{"formula": "K3ErOs2O9", "sg": "P-3m1", "xc": "r2SCAN meta-GGA", "remark": "4f levels left out", "density of states at the Fermi level with spin-orbit coupling [per eV per atom]": 0.24}
{"formula": "PtIn6Bi2", "sg": "P-62m", "xc": "r²SCAN+rVV10", "density of states at the Fermi level with spin-orbit coupling [per eV per atom]": 0.38}
{"formula": "Y5Fe2Au", "sg": "I4/mcm", "xc": "r2SCAN meta-GGA", "density of states at the Fermi level with spin-orbit coupling [per eV per atom]": 0.78}
{"formula": "Pd3Au3Zn2", "sg": "P-62m", "xc": "r2SCAN meta-GGA", "density of states at the Fermi level with spin-orbit coupling [per eV per atom]": 0.28}
{"formula": "Ba2Au5Ga3", "sg": "Ibam", "xc": "r2SCAN meta-GGA", "density of states at the Fermi level with spin-orbit coupling [per eV per atom]": 0.48}
{"formula": "Pr2Pt3Si5", "sg": "Ibam", "xc": "r2SCAN meta-GGA", "density of states at the Fermi level with spin-orbit coupling [per eV per atom]": 0.20}
{"formula": "Cu2MnSbO4", "sg": "P-3m1", "xc": "r²SCAN+U", "density of states at the Fermi level with spin-orbit coupling [per eV per atom]": 0.27}
{"formula": "PtZn2", "sg": "Cmcm", "xc": "r2SCAN meta-GGA", "density of states at the Fermi level with spin-orbit coupling [per eV per atom]": 0.22, "E_coh with spin-orbit coupling [eV/atom]": 3.19}
{"formula": "CaGaSn2", "sg": "P4/mmm", "xc": "r2SCAN meta-GGA", "density of states at the Fermi level with spin-orbit coupling [per eV per atom]": 0.40}
{"formula": "Co2Ni3Pt4", "sg": "C2/m", "xc": "r2SCAN meta-GGA", "density of states at the Fermi level with spin-orbit coupling [per eV per atom]": 0.80, "E_coh with spin-orbit coupling [eV/atom]": 4.91}
{"formula": "HfMn4Al", "sg": "F-43m", "xc": "r2SCAN meta-GGA", "density of states at the Fermi level with spin-orbit coupling [per eV per atom]": 0.60, "E_coh with spin-orbit coupling [eV/atom]": 3.89}
{"formula": "Ti2Pd5Pt", "sg": "Pbam", "xc": "r2SCAN meta-GGA", "density of states at the Fermi level with spin-orbit coupling [per eV per atom]": 0.29}
{"formula": "YPt2In5", "sg": "Immm", "xc": "r2SCAN meta-GGA", "density of states at the Fermi level with spin-orbit coupling [per eV per atom]": 0.36}
{"formula": "Nb3WSe2S6", "sg": "Imm2", "xc": "r²SCAN+rVV10", "density of states at the Fermi level with spin-orbit coupling [per eV per atom]": 0.30}
{"formula": "BaSr3Sb3", "sg": "P213", "xc": "r²SCAN+rVV10", "density of states at the Fermi level with spin-orbit coupling [per eV per atom]": 0.68}
{"formula": "HfZrIn", "sg": "I4mm", "xc": "r2SCAN meta-GGA", "density of states at the Fermi level with spin-orbit coupling [per eV per atom]": 0.45}
{"formula": "tantalum triselenide (TaSe3)", "sg": "P2_1/m", "xc": "r²SCAN+rVV10", "density of states at the Fermi level with spin-orbit coupling [per eV per atom]": 0.16}
{"formula": "Sr2Pt7In12", "sg": "P-6", "xc": "r2SCAN meta-GGA", "density of states at the Fermi level with spin-orbit coupling [per eV per atom]": 0.33}